Computed values

When AsPTe2I2 (space group P3m1) is calculated with r2SCAN meta-GGA, the electron effective mass is 0.59 electron masses.